DFT results

Formula; Space group; System; Theory; Remark; Result
InVO4; No. 141; -; r²SCAN; -; "m*_DOS (electrons) 4.2 m_e; conduction band effective density of states Nc at room temperature 2.1e+20 cm⁻³; energy offset of the second conduction band from the first 0.58 eV; hole mass 3.9 m_e; DOS effective mass m*_DOS (holes) 4.2 m_e; effective density of states at the valence band edge at room temperature 2.2e+20 cm⁻³"
HfAgAu; No. 107; -; r²SCAN; -; "spontaneous magnetization 0.063 T; degree of spin polarisation at the Fermi energy 24 %"
EuMg2Sb2; P-3m1; -; r²SCAN+rVV10; -; theoretical electronic band gap 0.12 eV
Cd4BeS5; No. 82; -; r²SCAN; signs depend on the cell's orientation; "purely electronic Pockels coefficient r41 -1.32 pm/V; purely electronic Pockels coefficient r63 -1.33 pm/V; purely electronic Pockels coefficient r51 -1.08 pm/V; purely electronic Pockels coefficient r13 -1.09 pm/V"
Ti2TaMo; No. 216; -; r²SCAN; -; net magnetization 0.55 μB/atom
(11-20)-oriented Ba3Sr3As2P4 surface; No. 189; terminated by a half layer of Sr over 2 Ba, from the bulk band edges; HSE06; -; surface EA 1.70 eV
ScHfRh2; No. 225; -; SevenNet-l3i5 (machine-learned potential); without LO-TO splitting; ω_max(Γ) 198 cm^-1
Mg2Pd8Zn; No. 123; -; r²SCAN; -; "colour parameter L* 81; CIELAB a* 0.00; b* (CIELAB color) 0.00; CIELAB chroma C* 1"
Pt(111)/monoclinic MoO2(10-1) junction; -; -; r²SCAN+rVV10; -; "W_sep 2.02 J/m2; shortest interatomic distance across the interface 2.01 angstrom; work function difference (Pt minus MoO2) 1.03 eV"
YTa3N6; No. 11; V(N), 2e site (0.47, 0.25, 0.1), in equilibrium with the decomposition products of the host; r²SCAN with HSE06 band edges; further charges may be stable; "formation energy (charge +3, Fermi level at VBM) -3.53 eV; formation energy (charge +2, Fermi level at VBM) -2.24 eV; formation energy (charge +1, Fermi level at VBM) -0.95 eV; formation energy (charge 0, Fermi level at VBM) 0.34 eV"
wurtzite BP; -; Li(i); r²SCAN with HSE06 band edges; -; "(0/+) CTL above the VBM 1.65 eV; (0/+) CTL below the CBM 0.06 eV"
a-La0.6Si0.4O1.46N0.16 on top of 4H-SiC; -; -; r²SCAN with hybrid band edges; "a learned potential made the glass; this method failed a lab check: barrier for electrons"; conduction-edge offset (La0.6Si0.4O1.46N0.16 relative to 4H-SiC) 1.30 eV